DFT results

Mn5Pd (Pmmm)
functional: PBEsol+DMFT
electronic specific heat coefficient: 27.708 mJ/(mol K²)

Ru2CoNi2Al3 (R3m), (11-20) facet, 4.1 Å thick film
functional: PBEsol+DMFT
electronic specific heat coefficient: 60.192 mJ/(mol K²)

YCrFe11 (Imm2)
functional: r²SCAN
convex hull distance ΔE_hull: 26 meV/atom
cohesive energy E_c: 4.51 eV atom⁻¹
total density of states (TDOS) at E_F: 0.45 per eV per atom
unenhanced Sommerfeld coefficient γ: 13.7 mJ/(mol K²)
calculated density: 7.23 g/cm^3

PtAuInTe3 (Cmcm)
functional: r2SCAN+rVV10
convex hull distance ΔE_hull: 76 meV/atom
cohesive energy E_c: 3.64 eV atom⁻¹
total density of states (TDOS) at E_F: 0.33 per eV per atom
unenhanced Sommerfeld coefficient γ: 4.68 mJ/(mol K²)
calculated density: 9.87 g/cm^3
formation energy E_f calculated with spin–orbit coupling (SOC): -0.270 eV atom⁻¹

Sc2MnCdC (P4/mmm)
functional: PBEsol+DMFT
remark: not the ground state
electronic specific heat coefficient: 28.220 mJ/(mol K²)

SrLa3Au4 (P4/mmm)
functional: r²SCAN
convex hull distance ΔE_hull: 55 meV/atom
cohesive energy E_c: 4.24 eV atom⁻¹
total density of states (TDOS) at E_F: 0.78 per eV per atom
unenhanced Sommerfeld coefficient γ: 14.72 mJ/(mol K²)
calculated density: 9.94 g/cm^3
formation energy E_f calculated with spin–orbit coupling (SOC): -0.838 eV atom⁻¹

Tl3PaNp2S6 (C2/m)
functional: r2SCAN+rVV10
convex hull distance ΔE_hull: 90 meV/atom
cohesive energy E_c: 4.93 eV atom⁻¹
total density of states (TDOS) at E_F: 0.52 per eV per atom
unenhanced Sommerfeld coefficient γ: 14.9 mJ/(mol K²)
calculated density: 7.77 g/cm^3
formation energy E_f calculated with spin–orbit coupling (SOC): -1.324 eV atom⁻¹

TiGa6 (P63/mmc)
functional: r²SCAN
convex hull distance ΔE_hull: 0.0 meV/atom
cohesive energy E_c: 3.33 eV atom⁻¹
total density of states (TDOS) at E_F: 0.38 per eV per atom
unenhanced Sommerfeld coefficient γ: 6.30 mJ/(mol K²)
calculated density: 6.52 g/cm^3

MgCoZn11 (C2/m)
functional: r²SCAN
convex hull distance ΔE_hull: 53 meV/atom
cohesive energy E_c: 1.77 eV atom⁻¹
total density of states (TDOS) at E_F: 0.36 per eV per atom
unenhanced Sommerfeld coefficient γ: 10.9 mJ/(mol K²)
calculated density: 7.08 g/cm^3

Pd2BiAs (P21/c)
functional: r²SCAN
convex hull distance ΔE_hull: 25 meV/atom
cohesive energy E_c: 3.64 eV atom⁻¹
total density of states (TDOS) at E_F: 0.44 per eV per atom
unenhanced Sommerfeld coefficient γ: 4.12 mJ/(mol K²)
calculated density: 10.43 g/cm^3
formation energy E_f calculated with spin–orbit coupling (SOC): -0.276 eV atom⁻¹

Ti5Ag (Cmmm)
functional: r²SCAN
convex hull distance ΔE_hull: 64 meV/atom
cohesive energy E_c: 4.34 eV atom⁻¹
total density of states (TDOS) at E_F: 0.70 per eV per atom
unenhanced Sommerfeld coefficient γ: 9.96 mJ/(mol K²)
calculated density: 5.54 g/cm^3

C18H14MnN8O4 (P-1)
functional: r2SCAN+rVV10
molar heat capacity at constant volume at 50 K: 126 J/(mol K)
molar heat capacity at constant volume at 100 K: 256 J/(mol K)
molar heat capacity at constant volume at 200 K: 419 J/(mol K)
molar heat capacity at constant volume at 298 K: 536 J/(mol K)
molar heat capacity at constant volume at 600 K: 756 J/(mol K)
molar heat capacity at constant volume at 1000 K: 905 J/(mol K)

Sc5Co4Ni (P4/mmm), +2.4% uniaxial deformation along [100], cell otherwise fixed
functional: PBEsol+DMFT
electronic specific heat coefficient: 27.40 mJ/(mol K²)

Bi2Ge3S6 (R3m)
functional: r2SCAN+rVV10
convex hull distance ΔE_hull: 130 meV/atom
cohesive energy E_c: 3.49 eV atom⁻¹
total density of states (TDOS) at E_F: 0.16 per eV per atom
unenhanced Sommerfeld coefficient γ: 4.3 mJ/(mol K²)
calculated density: 5.45 g/cm^3
formation energy E_f calculated with spin–orbit coupling (SOC): -0.195 eV atom⁻¹

Co4Ni (I4/m)
functional: PBEsol+DMFT
electronic specific heat coefficient: 77.20 mJ/(mol K²)

Gd3AlO (Pm-3m)
functional: r²SCAN
molar heat capacity at constant volume at 50 K: 44.0 J/(mol K)
molar heat capacity at constant volume at 100 K: 79.5 J/(mol K)
molar heat capacity at constant volume at 200 K: 106.5 J/(mol K)
molar heat capacity at constant volume at 298 K: 115.5 J/(mol K)
molar heat capacity at constant volume at 600 K: 122.0 J/(mol K)
molar heat capacity at constant volume at 1000 K: 124.0 J/(mol K)

Ti3TaN4 (Pm-3m)
functional: r²SCAN
molar heat capacity at constant volume at 50 K: 20.0 J/(mol K)
molar heat capacity at constant volume at 100 K: 61.6 J/(mol K)
molar heat capacity at constant volume at 200 K: 118.4 J/(mol K)
molar heat capacity at constant volume at 298 K: 151.2 J/(mol K)
molar heat capacity at constant volume at 600 K: 184.8 J/(mol K)
molar heat capacity at constant volume at 1000 K: 193.6 J/(mol K)

Ni8RuPt2 (P-1)
functional: r²SCAN
convex hull distance ΔE_hull: 49 meV/atom
cohesive energy E_c: 5.00 eV atom⁻¹
total density of states (TDOS) at E_F: 0.99 per eV per atom
unenhanced Sommerfeld coefficient γ: 25.6 mJ/(mol K²)
calculated density: 12.22 g/cm^3
formation energy E_f calculated with spin–orbit coupling (SOC): -0.015 eV atom⁻¹

Ca2PdCu3Ge4 (P-4m2)
functional: r²SCAN
convex hull distance ΔE_hull: 49 meV/atom
cohesive energy E_c: 3.99 eV atom⁻¹
total density of states (TDOS) at E_F: 0.40 per eV per atom
unenhanced Sommerfeld coefficient γ: 9.5 mJ/(mol K²)
calculated density: 6.28 g/cm^3

Ba2Pd3Ag (R-3m)
functional: r²SCAN
convex hull distance ΔE_hull: 39 meV/atom
cohesive energy E_c: 3.73 eV atom⁻¹
total density of states (TDOS) at E_F: 0.57 per eV per atom
unenhanced Sommerfeld coefficient γ: 8.10 mJ/(mol K²)
calculated density: 8.67 g/cm^3

Gd2Ti2O7 (Fd-3m)
functional: r²SCAN
vibrational entropy at 50 K: 30 J/(mol K)
vibrational entropy at 100 K: 75 J/(mol K)
vibrational entropy at 200 K: 167 J/(mol K)
vibrational entropy at 298 K: 245 J/(mol K)
vibrational entropy at 600 K: 412 J/(mol K)
vibrational entropy at 1000 K: 547 J/(mol K)

HfWFe4 (F-43m)
functional: r²SCAN
convex hull distance ΔE_hull: 138 meV/atom
cohesive energy E_c: 5.49 eV atom⁻¹
total density of states (TDOS) at E_F: 0.95 per eV per atom
unenhanced Sommerfeld coefficient γ: 13.44 mJ/(mol K²)
calculated density: 11.87 g/cm^3
formation energy E_f calculated with spin–orbit coupling (SOC): 0.006 eV atom⁻¹

NbFeAs (Pnma)
functional: r²SCAN
vibrational entropy at 50 K: 7.2 J/(mol K)
vibrational entropy at 100 K: 27.9 J/(mol K)
vibrational entropy at 200 K: 66.3 J/(mol K)
vibrational entropy at 298 K: 93.0 J/(mol K)
vibrational entropy at 600 K: 143.4 J/(mol K)
vibrational entropy at 1000 K: 181.2 J/(mol K)

VRh (Cmmm), (100)-plane biaxial strain: +1.5%
functional: PBEsol+DMFT
electronic specific heat coefficient: 5.820 mJ/(mol K²)